DFT results

Formula & Space group & System & Method & Remark & Result \\
\hline
NF3 & P63 & - & r²SCAN+rVV10 & - & energy of formation -0.57 eV/atom \\
Ba$_{2}$BiAlO$_{6}$ & Fm-3m & - & r²SCAN & - & mean Bader basin volume (Ba) 20.9 Å³; mean Bader basin volume (Bi) 11.9 Å³; mean Bader basin volume (Al) 3.4 Å³; mean Bader basin volume (O) 12.9 Å³ \\
ZrTi$_{2}$Ga$_{4}$ & I4/mmm & - & r²SCAN & - & rms displacement along one axis at 0 K (Zr) 0.039 Å; rms displacement along one axis at 0 K (Ti) 0.041 Å; rms displacement along one axis at 0 K (Ga) 0.042 Å \\
Zr$_{3}$MnRu$_{4}$ & P4/mmm & - & r²SCAN & - & shear modulus 88.5 GPa; Young's modulus 229 GPa; Poisson ratio 0.30; density 9.23 g/cm³; hydrostatic bulk modulus 188 GPa; universal anisotropy index 0.25 \\
Zn$_{2}$Si$_{2}$As$_{3}$P & C2 & Vac$_{\mathrm{Si}}$ defect & HSE & - & transition level above valence band (-3/-4) 1.68 eV; transition level below conduction band (-3/-4) 0.11 eV \\
Li$_{2}$SrGeS$_{4}$(101) & I-42m & terminated by half a layer of Sr over S & r²SCAN & - & outer atoms move out from slab middle (Sr) -0.49 Å \\
ScIr$_{3}$Si$_{7}$ & R-3c & p-type carriers & r²SCAN + SOC & The undoped crystal's own electrons and holes change the coefficient by 10 μV/K or more up to 10²⁰ per cm³ at 300 K, up to 10²⁰ at 600 K and up to 10²⁰ at 900 K, and the second set's often at heavier doping and lower temperature too. Those values, of which some even have their sign reversed, hang on the overlap, and on giving electrons and holes the same relaxation time. HSE06 gives these bands no gap & Seebeck coefficient at 600 K (doping 1e+18 per cm³) -40 μV/K; Seebeck coefficient at 600 K (doping 1e+19 per cm³) -37 μV/K; Seebeck coefficient at 600 K (doping 1e+20 per cm³) -5 μV/K; Seebeck coefficient at 600 K (doping 1e+21 per cm³) 38 μV/K \\
K$_{2}$CaHfS$_{4}$ & P2/m & - & GGA-PBEsol & without LO-TO splitting & top optical phonon 310 cm-1 \\
YMg11Pd & C2/m & (001) surface, ending in half a plane of MgPd over 2 Mg & r²SCAN & - & surface energy 0.92 J/m2 \\
Al$_{4}$Fe$_{8}$U & I4/mmm & - & r²SCAN & - & field gradient Vzz (Al) 1.32 ×10²¹ V/m²; field gradient's asymmetry (Al) 0.63; quadrupole coupling size (Al) 4.68 MHz; highest NQR line (Al) 1.32 MHz \\
AgPuBr$_{4}$ & C2/m & - & HSE & - & calculated band gap 2.80 eV \\
RuV$_{2}$O$_{5}$ & R-3m & - & r²SCAN+U & - & energy of formation -1.83 eV/atom \\
Ca$_{2}$H$_{3}$Br & P-3m1 & T = 300 K & r²SCAN & - & lattice thermal conductivity (a) 2.2 W/(m K); lattice thermal conductivity (b) 2.2 W/(m K) \\
Zr5Au4Al & P4/mmm & - & r²SCAN & - & mean Bader charge (Zr) 1.26 e; mean Bader charge (Au) -1.37 e; mean Bader charge (Al) -0.83 e \\
CaRuIrP$_{2}$ & P3$_{2}$21 & - & r²SCAN & - & quadrupole coupling size (Ru) 87.1 MHz; highest NQR line (Ru) 25.9 MHz; field gradient Vzz (P) -3.63 ×10²¹ V/m²; field gradient's asymmetry (P) 0.90 \\
Sr$_{5}$Sn$_{2}$ & C2/c & - & r²SCAN & - & states at the Fermi level 0.30 per eV per atom \\
barium tetrafluoridobromate(III) (BaBr$_{2}$F$_{8}$) & I-4 & - & r²SCAN & - & volume 17.1 Å³/atom \\
manganese selenogallate (MnGa$_{2}$Se$_{4}$) & I-42m & - & r²SCAN & - & percent change of axes for 1 percent of volume (a) 0.25; percent change of axes for 1 percent of volume (c) 0.49 \\
Li$_{6}$La$_{2}$Ag$_{7}$Au & Pm & - & PET-MAD-S 1.6 (machine-learned potential) & - & volume 19.3 Å³/atom \\
MoOsB$_{4}$ & Pmma & - & r²SCAN & - & bulk modulus 327 GPa \\
MoPt2-type VPt$_{2}$(011) & Immm & terminated by Pt over V & r²SCAN & - & tensile surface stress averaged over directions 2.1 N/m \\
RuAl$_{6}$ & Cmcm & Vac$_{\mathrm{Al}}$ (q = 0) defect, Wyckoff site 8f, x = 0, y = 0.36, z = 0.1, Al-rich chemical potential & r²SCAN & - & defect formation energy 0.39 eV \\
LaNiTeO6 & C2 & - & r²SCAN+U and HSE06 & - & largest shear thickness coupling k2 5.2 %; largest clamped film e31f 1.06 C/m²; largest harvesting figure 7.5 GPa \\
VMnFe$_{6}$ & P4/mmm & - & r²SCAN & - & volume 12.1 Å³/atom \\